compound; space group; theory; result
Ni3In2Se2 shandite; -; DFT (r2SCAN); unit-cell volume (hexagonal axes, Z = 3) 360.1 Å³
Cu15 Li1 O32 Ta1 Y7; P1, #1; r²SCAN+U; unit cell volume (56 atoms) 598.6 Å³
As2 Cr3 Sb1; Pm, #6; DFT-PBE; unit-cell volume (Z = 4) 415.4 Å³
Al1 Au4 Ga3 Mg4; P-43m, #215; DFT-PBEsol; "unit cell volume 236.0 Å³; number of formula units Z 1"
Mo6FeSe8; R-3; MACE-MPA-0 (machine-learned potential); volume of the conventional unit cell (hexagonal axes, Z = 3) 920.3 Å³
A15-type V3Ge; -; HSEsol; "cell volume V 103.8 Å³; number of atoms in the cell 8"
As3 Ga1 In3 Sb1; R3m, #160; PET-OMat-S (machine-learned potential); "unit-cell volume (hexagonal axes) 713.8 Å³; number of formula units Z 3"
C10H12N2O8S2; P-1, #2; HSE06+D3; unit-cell volume (34 atoms) 350.8 Å³
alpha-Gd2S3; -; hybrid DFT (HSE06); volume of the conventional unit cell (Z = 4) 444.6 Å³
C32H20Cu2Mo4N4O17; P-1, #2; r²SCAN+rVV10; unit cell volume (Z = 1) 832.7 Å³
Ag12 Al1 Cd5 Mo1 Se12 Sn5 Te12; C2, #5; r²SCAN+rVV10; "unit cell volume (96 atoms) 2852 Å³; volume per atom 29.71 Å³"
inverse perovskite Sc3InN; -; DFT (r2SCAN); unit cell volume (5 atoms) 88.55 Å³
Hg7Se2Te5; Cm; DFT (LDA); "cell volume V 895.0 Å³; number of formula units Z 2"
Mo6 Nb1 V1; Amm2, #38; SOGGA; "volume of the conventional unit cell 242.9 Å³; number of atoms in the cell 16; volume per atom 15.18 Å³"
Ca1 Ge1 Pt1 Si2; I4mm, #107; PET-OMat-S (machine-learned potential); unit cell volume (10 atoms) 187.9 Å³
Ge1 O3 Sn1; P2_1/c, #14; rev-vdW-DF2; "unit cell volume 349.3 Å³; number of formula units Z 4; volume per atom 17.46 Å³"